Calculated properties

Formula, Symmetry, Method, Result
Cs2NiICl6, I4/mmm, r²SCAN+U+rVV10, distance to the convex hull 131 meV/atom; density of states at the Fermi energy 0.09 per eV per atom; γ_band 2.0 mJ/(mol K²); crystallographic density Dx 3.58 g/cm^3; spin-orbit-corrected formation energy per atom -1.256 eV per atom
NbNiAl, Imma, r2SCAN meta-GGA, distance to the convex hull 0.0 meV/atom; atomization energy per atom 5.39 eV per atom; density of states at the Fermi energy 0.53 per eV per atom; γ_band 3.75 mJ/(mol K²); crystallographic density Dx 7.06 g/cm^3
PdCu2Zn3, P4/mmm, r2SCAN meta-GGA, distance to the convex hull 16 meV/atom; atomization energy per atom 2.97 eV per atom; density of states at the Fermi energy 0.29 per eV per atom; γ_band 4.08 mJ/(mol K²); crystallographic density Dx 9.17 g/cm^3
BaCu4Ga6, P-6m2, r2SCAN meta-GGA, distance to the convex hull 83 meV/atom; atomization energy per atom 3.36 eV per atom; density of states at the Fermi energy 0.28 per eV per atom; γ_band 7.2 mJ/(mol K²); crystallographic density Dx 7.29 g/cm^3
ZrRhCu2, I-4m2, r2SCAN meta-GGA, distance to the convex hull 64 meV/atom; atomization energy per atom 5.11 eV per atom; density of states at the Fermi energy 0.43 per eV per atom; γ_band 4.08 mJ/(mol K²); crystallographic density Dx 9.18 g/cm^3
Y3MgPt8, R3m, r2SCAN meta-GGA, distance to the convex hull 38 meV/atom; atomization energy per atom 6.03 eV per atom; density of states at the Fermi energy 0.42 per eV per atom; γ_band 12.0 mJ/(mol K²); crystallographic density Dx 14 g/cm^3; spin-orbit-corrected formation energy per atom -1.058 eV per atom
BaCu2Sn, R-3m, r2SCAN meta-GGA, distance to the convex hull 135 meV/atom; atomization energy per atom 3.56 eV per atom; density of states at the Fermi energy 0.33 per eV per atom; γ_band 3.12 mJ/(mol K²); crystallographic density Dx 6.40 g/cm^3; spin-orbit-corrected formation energy per atom -0.287 eV per atom
Sc4RhPt3, P4/mmm, r2SCAN meta-GGA, distance to the convex hull 18 meV/atom; atomization energy per atom 6.06 eV per atom; density of states at the Fermi energy 0.53 per eV per atom; γ_band 9.92 mJ/(mol K²); crystallographic density Dx 10.33 g/cm^3; spin-orbit-corrected formation energy per atom -1.221 eV per atom